DFT results

spodiosite-type Ca2(PO4)Cl, at 600 K by r2SCAN meta-GGA -> frequency at 50% cumulative lattice thermal conductivity for 100 nm grains 87 cm⁻¹, frequency at 90% cumulative lattice thermal conductivity for 100 nm grains 289 cm⁻¹
K2BC3N3 [Fdd2] by HSE06 hybrid DFT -> computed bandgap 3.44 eV
Mg2ZnTeO6 [R3] by r2SCAN meta-GGA -> ratio of bulk to shear moduli (K/G) 2.32, longitudinal wave velocity 6.64 km s⁻¹, speed of sound (transverse waves) 3.47 km s⁻¹, average speed of sound 3.88 km s⁻¹, Debye temperature (Θ_D) 525 K, amorphous limit of the lattice thermal conductivity 1.6 W/(m K)
Pb4VO5(BO3) [P21/c] by r2SCAN meta-GGA -> effective mass of holes at 9° to the a-axis 2.1 m₀, effective mass of holes in the b direction 5.8 m₀, m* of holes at 9° from the normal to (001) 6.4 m₀
FeP3O9 [P-1] by r²SCAN+U shifted to the HSE06 gap -> direct-transition absorption onset at α = 1 × 10⁴ cm⁻¹ 3.50 eV, computed onset energy in excess of the band gap E_g 0.07 eV, direct-transition absorption onset at α = 10 × 10⁴ cm⁻¹ 3.56 eV, α_direct at λ = 589 nm 0.00 per μm, photovoltaic efficiency limit of a 0.5 μm film from direct optical transitions 1.3 %
KMgMoF6 [Imma] by r²SCAN+U -> V/N 16.2 Å3/atom
CsBiBe2Br8 [R-3] by r²SCAN+rVV10 -> in-plane (ab) electron effective mass 2.4 m₀, m_e*[001] 5.7 m₀
(100) MgCd2Se3 surface [Imm2], outermost layer MgCd2Se3, subsurface MgCd2Se3 by r²SCAN+rVV10 -> perpendicular relaxation of the outermost magnesium atoms away from the slab's central plane -0.45 Å, perpendicular relaxation of the outermost cadmium atoms away from the slab's central plane -0.51 Å, perpendicular relaxation of the outermost selenium atoms away from the slab's central plane 0.19 Å